Computed values

| Compound | Symmetry | Functional | Result |
|---|---|---|---|
| barium iridium phosphide BaIr₂P₂ | No. 139 | PBEsol+SOC | unscreened plasma energy ħω_pl 4.1 eV; RMS Fermi speed 0.48 ×10⁶ m/s; DOS at EF summed over both spin channels 0.53 per eV per atom; electron–phonon coupling constant λ 0.58; transport e-ph coupling strength (λtr) 0.61; phonon energy ħω where cumulative λtr(ω) reaches λtr/2 12 meV |
| neodymium copper silicide NdCuSi | No. 194 | DFT-r2SCAN | unscreened plasma energy ħω_pl 2.9 eV; RMS Fermi speed 0.39 ×10⁶ m/s; logarithmic average phonon frequency ω_log 15 meV; ħω̄_2 20 meV; Eliashberg function moment 2∫ω α²F(ω) dω 130 meV²; phonon energy at which the cumulative electron-phonon coupling λ(ω) reaches half its total 15 meV |
| perovskite LiNiH₃ | - | DFT-r2SCAN | unscreened plasma energy ħω_pl 6.3 eV; RMS Fermi speed 0.85 ×10⁶ m/s; logarithmic average phonon frequency ω_log 75 meV; ħω̄_2 110 meV; Eliashberg function moment 2∫ω α²F(ω) dω 3500 meV²; phonon energy at which the cumulative electron-phonon coupling λ(ω) reaches half its total 88 meV |
| ThCr2Si2-type BaRu₂As₂ | - | DFT-r2SCAN | unscreened plasma energy ħω_pl 3.0 eV; RMS Fermi speed 0.47 ×10⁶ m/s; DOS at EF summed over both spin channels 0.34 per eV per atom; electron–phonon coupling constant λ 0.22; transport e-ph coupling strength (λtr) 0.23; phonon energy ħω where cumulative λtr(ω) reaches λtr/2 11 meV |
| C14 Laves phase DyMg₂ | - | DFT-r2SCAN | unscreened plasma energy ħω_pl 3.3 eV; RMS Fermi speed 0.35 ×10⁶ m/s; DOS at EF summed over both spin channels 0.87 per eV per atom; electron–phonon coupling constant λ 0.44; transport e-ph coupling strength (λtr) 0.44; phonon energy ħω where cumulative λtr(ω) reaches λtr/2 8.4 meV |
| Sc5Bi4Se | I4/mmm | PBEsol+SOC | unscreened plasma energy ħω_pl 2.5 eV; RMS Fermi speed 0.42 ×10⁶ m/s; logarithmic average phonon frequency ω_log 11 meV; ħω̄_2 14 meV; Eliashberg function moment 2∫ω α²F(ω) dω 75 meV²; phonon energy at which the cumulative electron-phonon coupling λ(ω) reaches half its total 9.5 meV |
| lanthanum nickel boride LaNi₄B | No. 191 | DFT-r2SCAN | unscreened plasma energy ħω_pl 3.4 eV; RMS Fermi speed 0.37 ×10⁶ m/s; DOS at EF summed over both spin channels 0.40 per eV per atom; electron–phonon coupling constant λ 0.26; transport e-ph coupling strength (λtr) 0.26; phonon energy ħω where cumulative λtr(ω) reaches λtr/2 16 meV |
| Np | No. 62 | DFT-r2SCAN | unscreened plasma energy ħω_pl 2.5 eV; RMS Fermi speed 0.14 ×10⁶ m/s; DOS at EF summed over both spin channels 2.15 per eV per atom; electron–phonon coupling constant λ 0.50; transport e-ph coupling strength (λtr) 0.50; phonon energy ħω where cumulative λtr(ω) reaches λtr/2 13 meV |
| intermetallic La₂Zn₇In | No. 115 | DFT-r2SCAN | unscreened plasma energy ħω_pl 4.6 eV; RMS Fermi speed 0.52 ×10⁶ m/s; DOS at EF summed over both spin channels 0.61 per eV per atom; electron–phonon coupling constant λ 0.67; transport e-ph coupling strength (λtr) 0.72; phonon energy ħω where cumulative λtr(ω) reaches λtr/2 10 meV |
| intermetallic Y₃Ir₂AuIn₃ | No. 189 | DFT-r2SCAN | unscreened plasma energy ħω_pl 4.0 eV; RMS Fermi speed 0.42 ×10⁶ m/s; logarithmic average phonon frequency ω_log 10 meV; ħω̄_2 12 meV; Eliashberg function moment 2∫ω α²F(ω) dω 97 meV²; phonon energy at which the cumulative electron-phonon coupling λ(ω) reaches half its total 11 meV |
| Sc₄SbTe₃ | No. 139 | DFT-r2SCAN | plasma frequency along the a axis 4.6 eV; c-axis plasma frequency 2.6 eV |
| low-temperature phase MnBi | P63/mmc | DFT-PBEsol | ħω_p (majority spin) 4.8 eV; majority-spin density of states at the Fermi level 0.24 per eV per atom; λep for majority-spin carriers 0.36; transport EPC parameter in the majority spin channel 0.38; ħω_p (minority spin) 1.9 eV; minority-spin DOS at EF 0.23 per eV per atom |
| intermetallic Sc₂Ni₂Sn | No. 127 | PBEsol+SOC | plasma frequency along the a axis 3.2 eV; c-axis plasma frequency 5.8 eV |
| intermetallic Hf₂Al | No. 140 | DFT-r2SCAN | plasma frequency along the a axis 3.1 eV; c-axis plasma frequency 4.7 eV |
| Ru5PdAl6 | Immm | DFT-r2SCAN | plasma frequency along the a axis 5.5 eV; b-axis plasma energy 5.2 eV; c-axis plasma frequency 4.4 eV |
| 1H-CaAlSi | - | DFT-r2SCAN | plasma frequency along the a axis 4.7 eV; c-axis plasma frequency 3.5 eV |